Calculated properties

Formula & Space group & Method & Sliding energy barrier [meV Å⁻²] & Interlayer sliding barrier (at the harder gap if there are two) [meV Å⁻²] \\
\hline
AgCs & No. 166 & r²SCAN+rVV10 & 0.00 & 0.00 \\
AlMnCl$_{6}$ & No. 1 & r²SCAN+rVV10 & 1.04 & 1.04 \\
vanadium(IV) fluoride & No. 15 & r²SCAN+U+rVV10 & 1.69 & 1.69 \\
ZrF2 & P63/mmc & r²SCAN+D4 & 2.26 & 2.26 \\
HfTaSe & P4/nmm & rev-vdW-DF2 & 11.60 & 11.60 \\
molybdenum(VI) nitride trichloride & No. 2 & r²SCAN+D4 & 3.47 & 3.47 \\